DFT results

formula & system & method & remark & result \\
\hline
amorphous ZrSiO4 & La on Zr's site, mean over sites, Fermi level at the valence band's top, against double hcp La and ω-Zr & r2SCAN & the same calculation in HSE06 failed its lab check; a learned potential made the glass & formation energy in charge state 0 2.32 eV; formation energy in charge state -1 3.07 eV \\
a-Zr2Al2O7 & chlorine-for-oxygen substitution, avg. over sites, EF = 0 at the VBM, Cl2 and O2 molecule references & r2SCAN & the same calculation in HSE06 failed its lab check; a learned potential made the glass & formation energy in charge state +1 0.95 eV; formation energy in charge state 0 4.49 eV; formation energy in charge state -1 8.11 eV \\
amorphous Hf2Si2O5N2 & interstitial O, mean over sites, Fermi level at the valence band's top, against O2 molecules & r2SCAN & the same calculation in HSE06 failed its lab check in oxides; a learned potential made the glass & formation energy in charge state +1 -1.15 eV; formation energy in charge state 0 -0.93 eV; formation energy in charge state -1 0.17 eV; formation energy in charge state -2 0.86 eV \\
a-SiO2 & iridium-for-silicon substitution, EF = E_VBM, μ_Ir = E(fcc Ir), μ_Si = E(elemental Si), energies per atom, average over sites & r2SCAN & the same calculation in HSE06 failed its lab check; a learned potential made the glass & formation energy in charge state +1 8.33 eV; formation energy in charge state 0 9.47 eV; formation energy in charge state -1 13.09 eV; formation energy in charge state -2 18.49 eV \\